At the r2SCAN+rVV10 level, tetragonal F8 Pd1 Sn1 (space group I4/mmm, tetragonal) shows a net magnetic moment per f.u. of 0.00 Bohr magnetons. According to DFT (r2SCAN), cubic Bi1 Li7 O2 (space group Fd-3m, cubic) has a net magnetic moment per f.u. of 0.00 Bohr magnetons. At the HSE12s level, monoclinic S3 Se5 Sn2 V2 (space group Cm, monoclinic) (remark: another spin order may be lower) shows a net magnetic moment per f.u. of 2.61 Bohr magnetons. According to DFT (r2SCAN), orthorhombic Ca2 F6 Ni1 (space group Cmce, orthorhombic) (remark: another spin order may be lower) has a net magnetic moment per f.u. of 2.00 Bohr magnetons.